{"compound": "NbNi3", "space_group": "P63/mmc, hexagonal", "method": "SevenNet-0 (machine-learned potential)", "ΘD (elastic) [K]": 331.0}
{"compound": "Li3GdAs2", "space_group": "P-3m1, trigonal", "method": "r2SCAN", "conduction-band effective mass [m0]": 0.38}